We ran PBEsol+DMFT on LaPdGeN (space group P4/nmm) and found that its highest long-lived on-site d-electron moment in the paramagnetic (PM) phase is 0.013 μ_B, its largest instantaneous d-shell moment m_inst is 0.738 μ_B and its quasiparticle mass enhancement 1/Z is 1.011.
We ran PBEsol+DMFT on ZrTiFeAl3 (space group R3m) and found that its highest long-lived on-site d-electron moment in the paramagnetic (PM) phase is 1.096 μ_B, its largest instantaneous d-shell moment m_inst is 2.017 μ_B and its quasiparticle mass enhancement 1/Z is 1.612.
We ran PBEsol+DMFT on Fe2Pt (space group P-3m1) (at 10 GPa) and found that its highest long-lived on-site d-electron moment in the paramagnetic (PM) phase is 2.447 μ_B and its largest instantaneous d-shell moment m_inst is 2.691 μ_B.
When FeGe2 (space group I4/mcm) (+4.5% shear strain between [110] and [001]) is calculated with PBEsol+DMFT, the highest long-lived on-site d-electron moment in the paramagnetic (PM) phase is 0.815 μ_B, the largest instantaneous d-shell moment m_inst is 1.833 μ_B and the quasiparticle mass enhancement 1/Z is 2.299.
When SbNiF6 (space group R-3) is calculated with PBEsol+DMFT, the highest long-lived on-site d-electron moment in the paramagnetic (PM) phase is 1.888 μ_B and the largest instantaneous d-shell moment m_inst is 1.925 μ_B.
We ran PBEsol+DMFT on Ti4CdSb (space group P-6m2) and found that its highest long-lived on-site d-electron moment in the paramagnetic (PM) phase is 0.335 μ_B, its largest instantaneous d-shell moment m_inst is 1.739 μ_B and its quasiparticle mass enhancement 1/Z is 1.307.
When GaCr3C2 (space group P63/mmc) (+1% uniaxial strain along [11-20]) is calculated with PBEsol+DMFT, the highest long-lived on-site d-electron moment in the paramagnetic (PM) phase is 0.549 μ_B, the largest instantaneous d-shell moment m_inst is 1.984 μ_B and the quasiparticle mass enhancement 1/Z is 1.484.
When PdRh2Co4Cr (space group P-4m2) (on the lattice of CrIr4Rh2Pd) is calculated with PBEsol+DMFT, the highest long-lived on-site d-electron moment in the paramagnetic (PM) phase is 2.483 μ_B and the largest instantaneous d-shell moment m_inst is 3.161 μ_B.
When ThCr2Si2-type Co2SrSi2 is calculated with PBEsol+DMFT, the highest long-lived on-site d-electron moment in the paramagnetic (PM) phase is 0.088 μ_B, the largest instantaneous d-shell moment m_inst is 1.353 μ_B and the quasiparticle mass enhancement 1/Z is 1.203.
We ran PBEsol+DMFT on Ru2ZrN (space group P4/nmm) and found that its highest long-lived on-site d-electron moment in the paramagnetic (PM) phase is 0.433 μ_B, its largest instantaneous d-shell moment m_inst is 1.633 μ_B and its quasiparticle mass enhancement 1/Z is 1.442.
We ran PBEsol+DMFT on zircon lutetium vanadate and found that its highest long-lived on-site d-electron moment in the paramagnetic (PM) phase is 0.035 μ_B and its largest instantaneous d-shell moment m_inst is 1.476 μ_B.
When Co4Fe3 (space group R3) is calculated with PBEsol+DMFT, the highest long-lived on-site d-electron moment in the paramagnetic (PM) phase is 1.795 μ_B, the largest instantaneous d-shell moment m_inst is 2.391 μ_B and the quasiparticle mass enhancement 1/Z is 3.111.